First-principles data

1. monoclinic HfZrFe7 (Cm, monoclinic), (1,1) superlattice: PET-OMat-S (machine-learned potential) E_f -0.2 eV/atom